tetragonal MgNbPd6 in P4/mmm / GGA-PBEsol / cell volume: 119.3 Å³ / number of atoms in the cell: 8